DFT (PBEsol) gives Sb replacing Si (site 1 of 3) in monocalcium silicate-walstromite (on 1 of 6 sublattice sites) an energy of substitution of 6.60 eV. HSE06 hybrid DFT gives a substitutional Lu impurity in elemental ruthenium (Ru) (on 1 of 36 sublattice sites) an energy of substitution of 0.98 eV.